Simulation summary

vdW-DF-cx run on monoclinic TaNb4Ru5 in P2/m, +2.4% uniaxial strain along [001] finished: near-Fermi-level density of states (DOS, window half-width ≈ 0.2 eV) = 0.679 states/eV per atom
r2SCAN run on tetragonal Sr2IrCu3Ga4 in P-4m2 finished: ωp = 4.62 eV, root-mean-square Fermi velocity = 5.51 ×10⁵ m/s, product of resistivity and mean free path = 14.0 ×10⁻¹⁶ Ω m², min. plasma freq. = 2.98 eV, maximum plasma energy ħω_p = 5.25 eV, resistivity × MFP along the best axis = 10.8 ×10⁻¹⁶ Ω m²
r2SCAN+rVV10 run on monoclinic InTeSe3 in P2_1/m finished: In 5s PDOS at EF (states/eV/In atom) = 0.001, In 5p PDOS at EF (states/eV/In atom) = 0.010, Te 5s PDOS at EF (states/eV/Te atom) = 0.001, Te 5p PDOS at EF (states/eV/Te atom) = 0.24, Se 4p PDOS at EF (states/eV/Se atom) = 0.082
r2SCAN+U run on HoCrO3 in Pnma finished: modulus of rigidity (G) = 108 GPa, elastic modulus = 277 GPa, Poisson's ratio = 0.28, crystal density = 8.13 g/cm3, incompressibility K = 212 GPa, elastic anisotropy index Aᵁ = 0.13
r2SCAN+rVV10 run on triclinic C18H10Cl2N2O2 in P-1 finished: C45 = 1.3 GPa, C46 = 1.7 GPa, C56 = 1.2 GPa
HSE06 run on monoclinic C3H12Li2N6O7S in C2/c finished: calculated band gap = 7.1 eV
r2SCAN run on rhombohedral Ti2VMoC4 in R3m, aluminum substituting for titanium (Al_{Ti}) (site 1 of 2), 1 in 8 finished: unit-cell edge length a = 3.027 Å, lattice parameter c = 29.75 Å, mean dopant-site bond length (CN = 6) = 2.153 Å, volume change per atom = -0.221 %
r2SCAN and r2SCAN+rVV10 run on triclinic BaGa2GeSe6 in P1 (remark: signs depend on the cell's orientation) finished: Pockels coefficient r62 = 1.92 pm/V, Pockels coefficient r23 = -1.77 pm/V, Pockels coefficient r42 = -1.74 pm/V, Pockels coefficient r21 = 1.68 pm/V, Pockels coefficient r32 = 1.28 pm/V, Pockels coefficient r51 = 0.83 pm/V
a learned potential, harmonic, on a structure that the potential relaxed and DFT didn't run on cubic Cs2CaGeI6 in Fm-3m, at: L finished: MLIP-predicted lowest ω_opt(Γ) (< 0 if imaginary) = -23 cm-1, ML-potential frequency of the top Gamma-point phonon excluding the LO shift = 192 cm-1, lowest phonon frequency at cell-doubling wavevectors from a machine-learning potential (negative if imaginary) = -22 cm-1, largest imaginary phonon frequency from a machine-learning potential (given as negative, 0 if none) = -23 cm-1, highest phonon frequency from a machine-learned interatomic potential = 213 cm-1, lowest phonon at L (negative if imaginary) by a learned potential = 10 cm⁻¹
r2SCAN run on elpasolite Rb2NaHoF6 finished: principal component of the electric field gradient at the rubidium site = 0.00 ×10²¹ V/m², principal component of the electric field gradient at the sodium site = 0.00 ×10²¹ V/m², principal component of the electric field gradient at the holmium site = 0.00 ×10²¹ V/m²
r2SCAN run on monoclinic BiAu3O6 in C2/m, at 300 K finished: κ-weighted median phonon group velocity for transport along the most conductive direction = 1.9 km/s, κ-weighted median phonon lifetime for transport along the most conductive direction = 5.6 ps
r2SCAN+rVV10 run on orthorhombic MnTeBr in Pmmn finished: absolute value of the spin moment μS at the Mn site (SOC included) = 4.03 μ_B, absolute value of the spin moment μS at the Te site (SOC included) = 0.20 μ_B, total spin mag. moment incl. SO coupling = 4.06 μB per formula unit
r2SCAN+DMFT at 600 K with a fixed double counting run on orthorhombic Ba2Fe3IrAs4 in Ibam finished: magnetic-ion character at the poorer band edge in DMFT, set to 0 if gapless or if a wide band determines the gap = 0.00 %
rev-vdW-DF2 run on orthorhombic SiAs2 finished: crystal density = 4.24 g/cm3, formation energy with respect to competing phases = -18 meV per atom; vs experiment: density = 4.3 g/cm³
r2SCAN+rVV10 run on orthorhombic InAsSe3 in Cmc2_1 finished: volume per atom = 25 Å^3/atom
HSE06 + SOC run on monoclinic BaS3O9 in P2_1, conduction-band electrons (remark: The electrons are so heavy that they may hop rather than move in bands, which the calculation assumes) finished: peak thermoelectric power factor per relaxation time at 300 K = 3.8 ×10¹⁰ W/(m K² s), peak thermoelectric power factor per relaxation time at 600 K = 3.0 ×10¹⁰ W/(m K² s), peak thermoelectric power factor per relaxation time at 900 K = 2.3 ×10¹⁰ W/(m K² s)
r2SCAN run on hexagonal La2O3 in P-3m1, hafnium substituting for lanthanum complexed with silicon substituting for lanthanum (HfLa–SiLa) (remark: the host may rearrange around Hf_La–Si_La(0); Hf_La–Si_La(-2) has rearranged away from the named sites; the host may rearrange around Hf_La–Si_La(-2)) finished: (0/2-) CTL above the VBM = 4.06 eV
r2SCAN run on cubic Ba12Ag6Zn in Im-3 finished: shortest Ag–Ag distance = 2.85 Å, distance between the nearest barium and silver atoms = 3.31 Å, distance between the nearest barium and zinc atoms = 4.16 Å
r2SCAN run on monoclinic Ca2Mg3Ag2 in C2/m finished: C11 = 56.9 GPa, C12 = 32.5 GPa, C13 = 22.3 GPa, C22 = 63.5 GPa, C23 = 36.2 GPa, C33 = 68.4 GPa
r2SCAN run on hexagonal Lu5Ga3 in P6_3/mcm finished: R(450 nm) = 50 %, R(550 nm) = 52 %, R(633 nm) = 54 %, R(650 nm) = 54 %
r2SCAN+rVV10 run on non-crystalline As28S51Se21 (remark: a learned potential made the glass) finished: mass per unit volume = 3.246 g/cm3, Young's modulus E = 13.563 GPa, CN_avg = 2.280, mean nearest-neighbour bond distance = 2.277 Å, formation energy = -0.007 eV per atom
r2SCAN+rVV10 run on Cmcm YSi(001)/Fm-3m K2Pt(110) (remark: this method failed a lab check: work of separation) finished: work of interfacial separation = 1.31 J m-2
r2SCAN run on monoclinic SrLa3Al8 in Cm, neutral lanthanum vacancy defect (VLa) (next to 12 Al, 1 La and 3 Sr), 36-atom cell finished: mean outward displacement of first-shell atoms from the defect site = -0.007 Å, maximum atomic displacement in the host lattice = 0.287 Å
r2SCAN run on orthorhombic RbNa2AuO2 in Pnnm, at 300 K finished: phonon frequency below which 50% of the heat is carried = 37 cm-1, phonon frequency below which 90% of the heat is carried = 188 cm-1
r2SCAN run on hexagonal Y3Mg3PdAg2 in P-62m finished: modulus of rigidity (G) = 17.9 GPa, elastic modulus = 49.2 GPa, Poisson's ratio = 0.37, crystal density = 5.32 g/cm3, incompressibility K = 65.5 GPa, elastic anisotropy index Aᵁ = 0.99
r2SCAN run on La2SnSi in Amm2 finished: B0 = 61 GPa
r2SCAN run on hexagonal TiAgZn4 in P6/mmm finished: modulus of rigidity (G) = 48.9 GPa, elastic modulus = 126 GPa, Poisson's ratio = 0.29, crystal density = 7.63 g/cm3, incompressibility K = 101 GPa, elastic anisotropy index Aᵁ = 0.69
PET-OMat-S (machine-learned potential) run on LaTaN2O in Pmc21 finished: frequency of the lowest Γ-point optical mode (negative values denote imaginary frequencies) = 76.53 cm-1, orientation-averaged phonon thermal conductivity at 300 K = 4.705 W/(m·K), average lattice thermal conductivity of the isotopically pure crystal at 300 K = 4.707 W/(m·K)
r2SCAN+SOC run on Ti3Te4 in P63/m finished: calculated band gap = 0.0 eV
r2SCAN run on SrAgF4 in C2/m finished: C44 = 29.1 GPa, C55 = 29.1 GPa, C66 = 20.9 GPa, C15 = 14.1 GPa, C25 = -2.2 GPa, C35 = 16.3 GPa
r2SCAN run on hexagonal Zr2Te in P6_3/mmc finished: frequency of the lowest Γ-point optical mode (negative values denote imaginary frequencies) = 70.37 cm-1
r2SCAN+rVV10 run on Fm-3m NbN(100)/P-3m1 BaMg2P2(0001) (remark: this method failed a lab check: work of separation) finished: work of interfacial separation = 1.07 J m-2